Computed values

r²SCAN+rVV10 run on tetragonal CuAlS2 (110)/orthorhombic YF3 (010) stack finished: work of separation = 0.58 J/m², shortest distance across = 1.72 Å, interface dipole = 0.90 eV
r2SCAN run on D022 NbAl3 (space group I4/mmm, No. 139) finished: bulk modulus = 136 GPa
r2SCAN run on Nb3Ru2Au (space group P4/mmm, No. 123) finished: colour CIELAB (L*) = 81, colour CIELAB (a*) = 1, colour CIELAB (b*) = 1, colour CIELAB (C*) = 2
r2SCAN run on Sc4CuAg2Al (space group R-3m, No. 166) finished: shear modulus = 36.4 GPa, Young's modulus = 96.1 GPa, Poisson ratio = 0.32, density = 5.27 g/cm³, hydrostatic bulk modulus = 88.7 GPa, universal anisotropy index = 1.3
r²SCAN+SOC run on LiTlHgTe2 (001) (space group C2/m, No. 12), 9.1 Å film finished: calculated band gap = 1.25 eV
HSE06 run on BeO, nitrogen hopping between interstitial positions, wurtzite, charge state -3 (remark: this method missed its lab check) finished: migration barrier (in all three dimensions) = 2.91 eV
r2SCAN run on SmRu4Sn6 (space group I-42m, No. 121) finished: interband ε2 (0.5 eV) = 25, interband ε2 (0.75 eV) = 11, interband ε2 (1 eV) = 14, interband ε2 (1.25 eV) = 18, interband ε2 (1.5 eV) = 18, interband ε2 (2 eV) = 15
r²SCAN shifted to the HSE06 gap run on BaPdWO6 (space group P312, No. 149) finished: onset of direct absorption at 1 per μm = 3.16 eV, calculated onset above band gap = 0.09 eV, onset of direct absorption at 10 per μm = 3.52 eV, direct absorption at 589 nm = 0.00 per μm, efficiency of an ideal solar cell 0.5 μm thick by direct absorption = 2.9 %